With DFT-r2SCAN, we obtain for Hf2Ac3N6 [#139] (remark: the magnetic order is undecided) a magnetization M of 0.09 μB per atom. With r2SCAN+rVV10, we obtain for CaSb2Br2 [#166] a magnetization M of 0.00 μB per atom. Calculations on platinum monoboride (PtB) [#194] with DFT-PBEsol yield a magnetization M of 0.00 μB per atom. Calculations on MnTa2O6 [C2/m] with DFT-PBE yield a magnetization M of 0.00 μB per atom. With r2SCAN+U, we obtain for ReNiO3 [#163] a magnetization M of 0.00 μB per atom. With DFT-PBE, we obtain for titanium(IV) oxide (TiO2) [#180] a magnetization M of 0.00 μB per atom. With DFT-HSE06, we obtain for CuCs2As [#63] a magnetization M of 0.00 μB per atom. With DFT-r2SCAN, we obtain for InNa3O2F2 [#166] a magnetization M of 0.00 μB per atom. With r2SCAN+rVV10, we obtain for BiRaO2I [#63] a magnetization M of 0.00 μB per atom. With DFT-r2SCAN, we obtain for SrB3PO8 [#19] a magnetization M of 0.00 μB per atom. With r2SCAN+rVV10, we obtain for AuLi3Se2 [#167] a magnetization M of 0.00 μB per atom. Calculations on RhNbSi [#62] with DFT-r2SCAN yield a magnetization M of 0.00 μB per atom.